Computed values

Compound	Symmetry	System	Functional	Formation energy with Fermi level in mid gap [eV]
monoclinic Ag₂Ti₄O₉	C2/m	Ag self-interstitial (Agᵢ), at the chemical potentials of the host's decomposition phases	r2SCAN with HSE06 band edges	0.61